First-principles data

Task: estimate the r²SCAN result for W4Ni2C in Fd-3m.
Answer: average phonon frequency of the W atoms 144 cm^-1, average phonon frequency of the Ni atoms 227 cm^-1 and average phonon frequency of the C atoms 649 cm^-1